With r2SCAN+rVV10, calibrated, we obtain for chalcopyrite-type zinc tin phosphide (element: Sn) a ¹¹⁹Sn isomer shift of 1.62 mm/s.